r2SCAN+rVV10 gives SnBa<sub>2</sub> (space group Pnma) a conventional cell volume (12 atoms) of 518.8 Å³.
PBEsol predicts that Sn<sub>4</sub>Cu (space group Ccce) has a conventional cell volume of 466.9 Å³ and a number of formula units Z of 4.
PBEsol predicts that ZnAuBaGe<sub>2</sub> (space group I4mm) has a conventional cell volume of 218.1 Å³ and a number of atoms in the cell of 10.
EAM (force field) predicts that CuFe (space group P4/mmm) (remark: doubtful: it relaxed to a cell whose proportions differ from the given one's by over 8%) has a conventional cell volume (Z = 3) of 71.21 Å³.
r2SCAN+rVV10 predicts that Cd2Cl5(CN) (space group Cm) has a conventional cell volume (Z = 2) of 500.9 Å³.
MACE-MPA-0 (machine-learned potential) gives MgPbGe2N4 (space group Cm) a conventional cell volume of 227.6 Å³ and a number of atoms in the cell of 16.
PBEsol predicts that Ni2Pt2Al5Si3 (space group Fmm2) has a conventional cell volume (Z = 4) of 728.1 Å³ and a volume per atom of 15.17 Å³.
PBEsol gives Pt (space group I4/mmm) a conventional cell volume of 30.35 Å³ and a number of atoms in the cell of 2.
r²SCAN gives ZnN<sub>2</sub>H<sub>4</sub> (space group I-43m) a conventional cell volume of 990.4 Å³ and a number of formula units Z of 12.
HSE12s predicts that NiSrGe<sub>3</sub> (space group Fmm2) has a conventional cell volume of 377.0 Å³ and a number of formula units Z of 4.
PET-OMAD-S (machine-learned potential) predicts that Al<sub>2</sub>GaInN<sub>4</sub> (space group Pmm2) has a conventional cell volume of 94.61 Å³ and a number of atoms in the cell of 8.
CHGNet 0.3.0 (machine-learned potential) gives LaNi2 (space group P6/mmm) a conventional cell volume (3 atoms) of 56.56 Å³.
TM predicts that RbScS2 (space group P63/mmc) has a conventional cell volume (8 atoms) of 191.1 Å³.
PBE gives Fe<sub>2</sub>Mo<sub>3</sub>C (space group P4<sub>1</sub>32) a conventional cell volume of 304.3 Å³ and a number of formula units Z of 4.
CHGNet 0.3.0+D3(BJ) (machine-learned potential) gives HfZrMo2O10 (space group P-1) a conventional cell volume of 225.8 Å³ and a number of atoms in the cell of 14.
r²SCAN predicts that Al<sub>3</sub>RbP<sub>6</sub>O<sub>20</sub> (space group C222<sub>1</sub>) has a conventional cell volume of 1532 Å³ and a number of formula units Z of 4.